Calculated properties

r2SCAN+rVV10 predicts that triclinic C₁₈H₂₆N₂O₁₄S₂ [P1̄, triclinic] has a nearest neighbours (H–O) of 0.98 Å, a nearest neighbours (H–N) of 1.03 Å, a nearest neighbours (C–H) of 1.08 Å, a nearest neighbours (C–O) of 1.24 Å, a nearest neighbours (C–C) of 1.38 Å and a nearest neighbours (O–S) of 1.45 Å. r2SCAN+U gives BaLa2CuO5 [I4cm] a nearest neighbours (Cu–O) of 1.90 Å, a nearest neighbours (La–O) of 2.33 Å and a nearest neighbours (Ba–O) of 2.91 Å. r²SCAN gives tetragonal Ag₅ZrY₄ [P4/mmm, tetragonal] a nearest neighbours (Zr–Ag) of 3.00 Å and a nearest neighbours (Y–Ag) of 3.13 Å. r²SCAN gives cubic Np₃LiK₄O₁₂ [Im3̄m, cubic] a nearest neighbours (Np–O) of 1.88 Å, a nearest neighbours (Li–O) of 2.37 Å and a nearest neighbours (K–O) of 3.01 Å. r²SCAN gives CrTiVTe4 [Cm] a nearest neighbours (Cr–Te) of 2.74 Å, a nearest neighbours (V–Te) of 2.78 Å and a nearest neighbours (Ti–Te) of 2.79 Å. r2SCAN+rVV10 predicts that orthorhombic La₃SbP₂ [Immm, orthorhombic] has a nearest neighbours (La–P) of 3.00 Å and a nearest neighbours (La–Sb) of 3.12 Å. r2SCAN+U+rVV10 gives Ti3SeBr4Cl3 [P3] a nearest neighbours (Ti–Cl) of 2.42 Å, a nearest neighbours (Ti–Se) of 2.55 Å and a nearest neighbours (Ti–Br) of 2.56 Å. r²SCAN predicts that CrAuAl2 [P4/mmm] has a nearest neighbours (Au–Al) of 2.75 Å and a nearest neighbours (Cr–Al) of 2.75 Å.